Simulation summary

formula; space group; case; theory; remark; result
CsCl-type AlPd; -; Pt incorporated on the Pd sublattice, 1 in 16; GGA-PBEsol; -; ΔE_sub -0.18 eV
Sr2SiO4; Fddd; (010) surface, 10.2 Å film; HISS; doubtful: it includes the strain energy of another functional's geometry; E_surf 1.15 J/m²
Ir2ZnB2; I4/mmm; -; PBEsol + spin-orbit coupling; -; ħω_ph at 50% of cumulative ρ(77 K) 12 meV
TiMnGeO6; P4_2nm; -; r2SCAN+U; -; TCW 5.0 K
Gd3NbO7; C2221; -; GGA-PBEsol; -; "ε_inf 5.17; vibrational part of the static dielectric constant 25.3; refractive index n 2.27; double refraction 0.055; optical reflectivity at photon energies below Eg 0.151; optical polarizability 20.6 Å³ per formula unit"
CdGeAsSb; Cc; +2% biaxial strain in the (100) plane; r2SCAN meta-GGA; -; wavenumber of the lowest-lying optical phonon at the Brillouin zone centre (negative if imaginary) 42.97 cm-1
WFr2F6; Fm-3m; Nb incorporated on the W sublattice, 1 in 4; GGA-PBEsol; -; ΔE_sub -3.74 eV
Au6Pd5Sb; P4/mmm; spin-orbit: if heavy; the bands' velocities (r2SCAN, with PBEsol's spin-orbit correction); -; ωp (r2SCAN + SOC correction, if any) 4.72 eV
tetragonal perovskite SrCsCl3; -; conduction electrons; HSE06 + spin-orbit coupling; -; "peak thermoelectric power factor per relaxation time at 300 K 2.7 ×10¹⁰ W/(m K² s); peak thermoelectric power factor per relaxation time at 600 K 7.3 ×10¹⁰ W/(m K² s); peak thermoelectric power factor per relaxation time at 900 K 14 ×10¹⁰ W/(m K² s)"
CuCo2Mn2Sb2; P-4m2; -; r2SCAN meta-GGA; -; atomic volume 15.7 Å³/atom
Co4DyLaB2C2; Amm2; 1 + 1 superlattice; HSE06 hybrid DFT; not the ground state; "D(E) averaged from about 0.4 eV below to about 0.4 eV above EF 0.264 states/eV per atom; near-EF spin polarization 8.46 %; largest atomic spin magnetic moment 5.066 μ_B"
a-SiO2/largely crystalline HfO2 with a layer of (Mo,Gd)Ox, Mo:Gd = 75:25; -; -; r2SCAN with HSE06's opening; "a learned potential made the glass; 4f levels left out"; calculated slab Eg 3.170 eV
chalcopyrite CuInSe2; I-42d; holes; r2SCAN + spin-orbit coupling; The undoped crystal's own electrons and holes change the coefficient by 10 μV/K or more up to 10¹⁹ per cm³ at 300 K, up to 10²⁰ at 600 K and up to 10²⁰ at 900 K, and the second set's often at heavier doping and lower temperature too. Those values, of which some even have their sign reversed, hang on the gap, and on giving electrons and holes the same relaxation time. r2SCAN can close a real gap; "S (600 K, doping 1e+18 cm⁻³) -57 μV/K; S (600 K, doping 1e+19 cm⁻³) 49 μV/K; S (600 K, doping 1e+20 cm⁻³) 252 μV/K; S (600 K, doping 1e+21 cm⁻³) 122 μV/K"
Ga4Cu4Pd; I4/mmm; -; r2SCAN meta-GGA; -; "per-atom electron population of the occupied Ga(4p) states 2.4; centroid of the occupied Ga 4p PDOS (EF = 0) -4.51 eV"
P2_1/c ZnAs2(100) on top of Fm-3m LiBr(100); -; -; r2SCAN+rVV10; -; "work of separation per unit area 0.29 J/m²; minimum interfacial distance 2.78 Å; interface dipole potential -0.10 eV"
Cu2AgTeSe; P2_1/m; -; r2SCAN meta-GGA; -; "width of the hyperbolic frequency range 0.16 eV; interband ε2 averaged over 800–2500 nm 9.4"
I4_1/amd BaCu2O2(100)/R-3m GeSb2Te4(0001) stack; -; -; r2SCAN+rVV10 with HSE06 band edges; -; valence band offset ΔEv (positive if lower in GeSb2Te4) -0.57 eV
La2Rh2O7; Fd-3m; -; r2SCAN meta-GGA; -; calculated VBM–CBM gap 0.00 eV
Rb2Cs2OBr2; I4/mmm; neutral Li interstitial defect, 35-atom cell; GGA-PBEsol; -; "calculated maximum gap around the Fermi energy 1.079 eV; calculated occupied-unoccupied gap 0.000 eV"
GaZn2CuTe4; I-42m; -; AMSET without the carriers' screening of phonons (r2SCAN's bands fitted to HSE06's, with spin-orbit coupling); -; "POP share of the total hole scattering rate at 600 K (pure crystal) 92 %; AMSET peak σS² along the most favorable axis divided by σS² along the least favorable axis at equal p-type doping and 600 K 1.1; p-type PF_max (AMSET, best axis, 600 K) 20.0 μW/(cm K²); AMSET-predicted p-type electrical conductivity at a carrier density of 10¹⁹ cm⁻³ and T = 600 K 73 S/cm; AMSET carrier mobility at a p-type doping level of 10¹⁹ cm⁻³ and T = 600 K 46 cm²/(V s)"
Pd3Bi2S2; I213; neutral Pd interstitial, 28-atom cell; r2SCAN meta-GGA; -; largest host-atom relaxation distance 0.343 Å
antiperovskite Ni3MgC; -; -; r2SCAN meta-GGA; -; "root-mean-square displacement of Mg along one axis at 0 K 0.056 Å; root-mean-square displacement of Ni along one axis at 0 K 0.049 Å; root-mean-square displacement of C along one axis at 0 K 0.053 Å"
LiV2(PO4)3; P21/c; -; r2SCAN+U; -; "shortest P–O bond length 1.51 Å; shortest V–O bond length 1.80 Å; shortest Li–O bond length 1.92 Å"
MoMgF5; P2_1/c; -; r2SCAN+U; -; "Curie temp. 2.9 K; mean-field ordering temperature 8.6 K; TCW 8.6 K; bandwidth of the spin-wave dispersion 3.0 meV; magnon stiffness 1.5 meV Å²; exchange stiffness coefficient 0.02 pJ/m"